Simulation summary

Compound; Symmetry; System; Method; Remark; Result
Na3H2F; C2/c, monoclinic; -; r²SCAN + spin-orbit coupling; -; r2SCAN band gap with spin-orbit coupling 4.64 eV
TiV3O8; P1; at 600 K; r²SCAN+U; -; "lattice thermal conductivity κ_L 4.2 W m-1 K-1; isotopically pure lattice thermal conductivity 4.2 W m-1 K-1; lattice thermal conductivity including grain-boundary scattering (100 nm grains) 3.5 W m-1 K-1; lattice thermal diffusivity (D_lat) 1.3 mm²/s; heat capacity at constant volume (C_v) 3.26 MJ/(m³ K); heat-capacity-weighted mean anharmonic linewidth relative to frequency (%) 3.9"
LaMg4Pd2; P42/mnm; neutral Pd vacancy, Pd-rich; DFT (r2SCAN); -; energy of formation 2.19 eV
Rb3HoP2O8; P-3m1, trigonal; -; r²SCAN shifted to the HSE06 gap; -; "refractive index at 589 nm (E ⊥ c) 1.64; n (E ∥ c, λ = 589 nm) 1.63"
TaWMo4; Cmmm; -; hybrid DFT (HSE06); -; cell volume per atom 15.8 Å³/atom
K3SbO4; P2/c, monoclinic; -; DFT (r2SCAN); -; "mean atoms-in-molecules (AIM) charge on K 0.83 e; mean atoms-in-molecules (AIM) charge on Sb 2.91 e; mean atoms-in-molecules (AIM) charge on O -1.35 e"
Sn3Pb2CaSe6; C2/m, monoclinic; -; r²SCAN+rVV10; -; "closest Sn–Se contact distance 2.93 Å; closest Ca–Se contact distance 2.96 Å; closest Pb–Se contact distance 3.05 Å"
cubic Mg2Si(110) covered by tetragonal SnO2(110); -; -; r²SCAN+rVV10 with HSE06 band edges; -; "E_v(SnO2) - E_v(Mg2Si) -3.52 eV; E_c(SnO2) - E_c(Mg2Si) -1.20 eV"
LaB2O4F; Pbca, orthorhombic; at 300 K; DFT (r2SCAN); -; "frequency at 50% cumulative lattice thermal conductivity for 100 nm grains 402 cm^-1; frequency at 90% cumulative lattice thermal conductivity for 100 nm grains 835 cm^-1"
CrLiCs2H6; P-3m1, trigonal; spins alternating (0001) planes; DFT (PBEsol); -; net magnetization 0.00 μB/atom
Bi(N3)3; P-1; -; DFT (r2SCAN); -; bulk modulus B_0 19 GPa
Co4Rh3 (11-20); R-3m, rhombohedral; 6.5 Å film; DFT (r2SCAN); -; surface energy γ 2.30 J/m2
CuYOSe; P4/nmm, tetragonal; O vacancy defect (Vac_{O}), in the growth that favours it most; r²SCAN with HSE06 band edges; further charges may be stable; E_form (E_F at midgap) 2.53 eV
La7Ni3; P63mc; -; DFT (r2SCAN); -; "mean atoms-in-molecules (AIM) charge on La 0.68 e; mean atoms-in-molecules (AIM) charge on Ni -1.58 e"
SnInAuSe3; Cmcm, orthorhombic; p-type carriers; r²SCAN + spin-orbit coupling; The undoped crystal's own electrons and holes change the coefficient by 10 μV/K or more up to 10¹⁹ per cm³ at 600 K and up to 10¹⁹ at 900 K, and the second set's often at heavier doping and lower temperature too. Those values hang on the gap, and on giving electrons and holes the same relaxation time. r2SCAN usually makes a gap too narrow. HSE06 gives these bands a gap of 0.63 eV; "Seebeck coefficient S at T = 600 K and doping concentration 1e+18 cm⁻³ 121 uV/K; Seebeck coefficient S at T = 600 K and doping concentration 1e+19 cm⁻³ 306 uV/K; Seebeck coefficient S at T = 600 K and doping concentration 1e+20 cm⁻³ 146 uV/K; Seebeck coefficient S at T = 600 K and doping concentration 1e+21 cm⁻³ 36 uV/K"
Al3NiFe2; P4/mmm, tetragonal; substitutional Pb on the Al site (Pb_{Al}) (next to 6 Al and 8 Fe), 1 in 12; v2-sregTM; -; "electronic density of states near the Fermi level (within about 0.4 eV) 0.794 states/eV per atom; spin polarization near the Fermi level -20.56 %; maximum local spin moment 0.185 μ_B"